First-principles data

We ran r2SCAN on Mg3Au4Al2 (C2/m, no. 12) and found that its gold 5d occupation number per atom is 9.7, its Au 5d-band center vs. EF (occupied states) is -5.37 eV, its aluminum 3p occupation number per atom is 2.8 and its Al 3p-band center vs. EF (occupied states) is -3.79 eV.
When AgAuTe4 (P2/c) is calculated with r2SCAN+rVV10, the tellurium 5p occupation number per atom is 4.2 and the Te 5p-band center vs. EF (occupied states) is -3.22 eV.
We ran r2SCAN on La2IrS5 (Pbam, no. 55) and found that its lanthanum 5d occupation number per atom is 1.8, its lanthanum 4f occupation number per atom is 0.2, its La 4f-band center vs. EF (occupied states) is -1.88 eV, its iridium 5d occupation number per atom is 7.4, its Ir 5d-band center vs. EF (occupied states) is -2.62 eV and its sulfur 3p occupation number per atom is 4.6.
When Td-tantalum iridium telluride is calculated with r2SCAN+rVV10, the iridium 5d occupation number per atom is 7.9, the Ir 5d-band center vs. EF (occupied states) is -3.65 eV, the tantalum 5d occupation number per atom is 4.0, the Ta 5d-band center vs. EF (occupied states) is -3.10 eV, the tellurium 5s occupation number per atom is 1.8 and the Te 5s-band center vs. EF (occupied states) is -11.83 eV.